Calculated properties

According to PBEsol, 10H-zinc sulfide (space group P6₃mc, no. 186) (under +1.5% shear between [112̄0] and [11̄00]) has a directional harmonic mean hole mass ⟨1/m_h*⟩⁻¹ of 0.433 m₀, an E(ε) − E(0) of 0.467 meV atom⁻¹ and a shear stress of 0.536 GPa. Measurements on unstrained ZnS (phase not stated) find a hole mass of 0.58 m_e (300 K, zincblende and wurtzite not distinguished).